Computed values

When Ni2Ga2O5 (Cm) is calculated with r2SCAN+U, the total magnetic moment is 0.00 μB/formula unit.

We ran DFT (r2SCAN) on NaNbO3 (Fd-3m) and found that its total magnetic moment is 0.00 μB/formula unit.

When HfTaC2 (Fd-3m) is calculated with DFT (r2SCAN), the total magnetic moment is 0.00 μB/formula unit.

When Ni5Cu3 (Cmmm) is calculated with PBEsol+SOC, the total magnetic moment is 1.78 μB/formula unit.